DFT results

Cd$_2$Co$_2$HfIr$_2$Zr (#115) / PBEsol+DMFT / electronic heat capacity coefficient γ: 6.024 mJ/(mol K²)
GeSi$_3$TaTi (#5) / PBEsol+DMFT / electronic heat capacity coefficient γ: 3.840 mJ/(mol K²)
Tb-Cd compound TbCd$_2$ (#191) / r2SCAN meta-GGA / energy above hull: 0.0 meV/atom / states at Fermi level: 0.62 per eV per atom / unenhanced Sommerfeld coefficient: 4.38 mJ/(mol K²) / density: 8.76 g/cm³ / net moment without 4f moments: 0.19 μB per formula unit
molybdenum iron platinum nitride (Mo$_6$Fe$_3$PtN$_2$) (#4) / r2SCAN meta-GGA / energy above hull: 27 meV/atom / cohesive energy: 5.49 eV/atom / states at Fermi level: 0.54 per eV per atom / unenhanced Sommerfeld coefficient: 15.2 mJ/(mol K²) / density: 10.47 g/cm³ / formation energy with spin-orbit coupling: -0.233 eV/atom
La-Zr-Zn compound La$_3$ZrZn$_4$ (#123) / r2SCAN meta-GGA / energy above hull: 48 meV/atom / cohesive energy: 3.20 eV/atom / states at Fermi level: 0.89 per eV per atom / unenhanced Sommerfeld coefficient: 16.80 mJ/(mol K²) / density: 6.63 g/cm³
AsPSiZn (#9) / r2SCAN meta-GGA / isochoric heat capacity (50 K): 19.2 J/(mol K) / isochoric heat capacity (100 K): 44.8 J/(mol K) / isochoric heat capacity (200 K): 74.8 J/(mol K) / isochoric heat capacity (298 K): 86.4 J/(mol K) / isochoric heat capacity (600 K): 96.0 J/(mol K) / isochoric heat capacity (1000 K): 98.4 J/(mol K)
vanadium cobalt silicide (V$_2$Co$_3$Si) (#194) / r2SCAN meta-GGA / energy above hull: 71 meV/atom / cohesive energy: 4.99 eV/atom / states at Fermi level: 0.86 per eV per atom / unenhanced Sommerfeld coefficient: 12.18 mJ/(mol K²) / density: 7.33 g/cm³
silver scandium tin selenide (AgScSnSe$_4$) (#74) / r2SCAN+rVV10 / energy above hull: 20 meV/atom / cohesive energy: 4.00 eV/atom / states at Fermi level: 0.019 per eV per atom / unenhanced Sommerfeld coefficient: 0.28 mJ/(mol K²) / density: 5.51 g/cm³ / formation energy with spin-orbit coupling: -0.902 eV/atom
AlCHf$_2$ MAX phase (#194), element: Al / r2SCAN, harmonic, at constant volume / harmonic heat capacity at 298 K by r2SCAN: 83.6 J/(mol K)
Gd-Lu-Hg compound GdLuHg$_2$ (#123) / r2SCAN meta-GGA / energy above hull: 0.0 meV/atom / cohesive energy: 2.86 eV/atom / states at Fermi level: 0.75 per eV per atom / unenhanced Sommerfeld coefficient: 7.04 mJ/(mol K²) / density: 12.27 g/cm³ / formation energy with spin-orbit coupling: -0.604 eV/atom
Fe4SnSb12 (Im-3) / r2SCAN meta-GGA / energy above hull: 87 meV/atom / cohesive energy: 3.00 eV/atom / states at Fermi level: 0.26 per eV per atom / unenhanced Sommerfeld coefficient: 10.5 mJ/(mol K²) / density: 7.57 g/cm³ / formation energy with spin-orbit coupling: 0.088 eV/atom
Cr$_4$GeN$_2$Sn (#187) / r2SCAN meta-GGA / energy above hull: 120 meV/atom / cohesive energy: 4.15 eV/atom / states at Fermi level: 0.13 per eV per atom / unenhanced Sommerfeld coefficient: 2.56 mJ/(mol K²) / density: 7.00 g/cm³ / formation energy with spin-orbit coupling: -0.315 eV/atom
Sc-Rh-Pt-Sn compound ScRhPtSn (#119), biaxial ε$_∥$ = +4.5%, (110) plane / PBEsol+DMFT / electronic heat capacity coefficient γ: 4.568 mJ/(mol K²)
hafnium titanium selenide (HfTi$_3$Se) (#62) / r2SCAN meta-GGA / energy above hull: 50 meV/atom / cohesive energy: 5.12 eV/atom / states at Fermi level: 0.78 per eV per atom / unenhanced Sommerfeld coefficient: 9.25 mJ/(mol K²) / density: 7.56 g/cm³ / formation energy with spin-orbit coupling: -0.533 eV/atom
Ni-Cu compound Ni$_2$Cu (#141) / PBEsol+DMFT / electronic heat capacity coefficient γ: 28.332 mJ/(mol K²)
palladium gold arsenide (Pd$_2$AuAs) (#63) / r2SCAN meta-GGA / energy above hull: 59 meV/atom / cohesive energy: 3.84 eV/atom / states at Fermi level: 0.27 per eV per atom / unenhanced Sommerfeld coefficient: 2.60 mJ/(mol K²) / density: 12.4 g/cm³ / formation energy with spin-orbit coupling: -0.215 eV/atom